Simulation summary

crystal; symmetry; functional; unit cell volume [Å³]; number of formula units Z; volume per atom [Å³]
AuIn4AlSe8; P-42m; DFT-PBEsol; 379.1; 1; 27.08